Simulation summary

Within r2SCAN+rVV10, SrCaI2Br2 [C2/m] is found to have a hole density of states mass of 1.2 m_e, an effective density of valence states at 300 K of 3.4e+19 per cm³ and a distance to the next valence band of 0.24 eV.
CaAl2(NH2)8 [Pc] was studied in r2SCAN+rVV10, where its hole density of states mass equals 5.9 m_e, its effective density of valence states at 300 K equals 3.6e+20 per cm³ and its distance to the next valence band equals 0.00 eV.
Within r2SCAN+rVV10, Nb₂PS₁₀ [P2₁2₁2] is found to have a hole density of states mass of 6.1 m_e, an effective density of valence states at 300 K of 3.8e+20 per cm³ and a distance to the next valence band of 0.00 eV.
Within r2SCAN+rVV10, CuSH [P21] is found to have a hole density of states mass of 1.9 m_e, an effective density of valence states at 300 K of 6.7e+19 per cm³ and a distance to the next valence band of 0.71 eV.